formula & symmetry & theory & result \\
\hline
Ca$_{3}$Au$_{4}$ & Immm, no. 71 & DFT (PBE) & magnetization M 0.00 μB/atom \\
Ca2CuO2Br2 & I4/mmm & DFT (r2SCAN) & ρ 4.19 g/cm³; E$_{compound}$ − E$_{competing}$ phases -11 meV per atom; cohesive energy E$_{c}$ 4.51 eV atom⁻¹ \\